{"compound": "AuTaTi2", "space_group": "Ama2", "method": "r2SCAN", "electron-phonon coupling constant λ": 0.434, "electrons' mean free path at 300 K [nm]": 3.999}